First-principles data

Q: What does r2SCAN give for Nb1 O6 Ru1 Sr1 in P$\bar{3}$1m?
A: The conventional cell volume is 253.3 Å³ and the number of formula units Z is 2.

Q: What does r2SCAN give for C1 S1 Ti3 in Cmcm?
A: The conventional cell volume (20 atoms) is 258.2 Å³ and the volume per atom is 12.91 Å³.

Task: estimate the SOGGA result for C8 Sc3 Ti5 in R$\bar{3}$m.
Answer: conventional cell volume (hexagonal axes) 512.0 Å³, number of formula units Z 3 and volume per atom 10.67 Å³

Q: What does r2SCAN give for Na1 O6 Pb1 V1 Zr1 in R3m?
A: The conventional cell volume (hexagonal axes) is 381.6 Å³, the number of formula units Z is 3 and the volume per atom is 12.72 Å³.

Q: What does r2SCAN give for In3 Sc2 in P4/m?
A: The conventional cell volume (Z = 2) is 225.9 Å³ and the volume per atom is 22.59 Å³.

Task: estimate the r2SCAN result for K3 O2 Rb1 in P$\bar{4}$m2.
Answer: conventional cell volume (6 atoms) 135.4 Å³ and volume per atom 22.56 Å³

Q: What does LDA give for SrAg2Al in R-3m?
A: The conventional cell volume (hexagonal axes) is 276.9 Å³ and the number of formula units Z is 3.

Q: What does PBE give for Ta3NbS10 in P4mm?
A: The conventional cell volume (14 atoms) is 481.7 Å³ and the volume per atom is 34.41 Å³.

Task: estimate the r2SCAN+rVV10 result for C$_{11}$H$_{12}$O$_5$ in Cc.
Answer: conventional cell volume (Z = 4) 977.8 Å³ and volume per atom 8.730 Å³

Task: estimate the LDA result for VCu3 in P63/mmc (remark: not the ground state; doubtful).
Answer: conventional cell volume (Z = 2) 92.79 Å³

Q: What does r2SCAN give for Ag2 Co1 O2 in P$\bar{3}$m1?
A: The conventional cell volume is 60.80 Å³, the number of atoms in the cell is 5 and the volume per atom is 12.16 Å³.

Q: What does PET-OMat-S (machine-learned potential) give for Al3 Ni5 in Cmmm?
A: The conventional cell volume (Z = 2) is 185.8 Å³.

Task: estimate the r2SCAN+rVV10 result for Cu1 Ge1 Sn2 Sr1 in I4mm.
Answer: conventional cell volume (10 atoms) 233.7 Å³

Task: estimate the r2SCAN result for Cu1 Mg1 Ru1 Ta1 in F$\bar{4}$3m.
Answer: conventional cell volume (Z = 4) 240.0 Å³

Task: estimate the LDA result for Cd1 Cu2 Se2 Si1 Te2 in C2.
Answer: conventional cell volume (16 atoms) 386.4 Å³ and volume per atom 24.15 Å³

Task: estimate the r2SCAN result for La5Y3Sb8 in R-3m.
Answer: conventional cell volume (hexagonal axes, 48 atoms) 1597 Å³